First-principles data

Within r2SCAN+D3, rock-salt RbCl [Fm-3m] is found to have a highest zone-center phonon frequency with LO-TO splitting of 178 cm⁻¹ and a zone-centre longitudinal optic mode frequency of 178 cm⁻¹. When RbCl (Fm-3m) is measured, the zone-centre LO phonon is 173 cm⁻¹ (infrared reflectivity oscillator fit).

Au₃CsSi [C2/m, no. 12] was studied in r²SCAN, where its free-carrier plasma energy without interband screening equals 3.14 eV, its minimum Drude plasma frequency over polarization directions equals 1.57 eV, its percentage of solar radiation absorbed by an opaque slab equals 58 %, its visible light transmittance of a 10 nm film equals 42 %, its spectral width of the indefinite-permittivity range equals 0.00 eV and its avg. Im ε_inter for λ from 800 to 2500 nm equals 12.

ZrLi₂Br₆ [P3̄1m, no. 162] was studied in r2SCAN+rVV10, where its average Bader volume per Li atom equals 3.8 Å^3, its average Bader volume per Zr atom equals 12.6 Å^3 and its average Bader volume per Br atom equals 36.4 Å^3.

A silicon-on-zinc antisite in ZnAg₂SiTe₄ [I4̄, no. 82] was studied in r2SCAN+rVV10 with HSE06 band edges (remark: further charges may be stable), where its spectral width of the emission at T = 300 K (e⁻ capture, initial q = +2) equals 0.24 eV.